Calculated properties

Task: estimate the HSE06 result for Li$_{2}$CoCl$_{4}$ (P2/m).
Answer: calculated energy gap 4.34 eV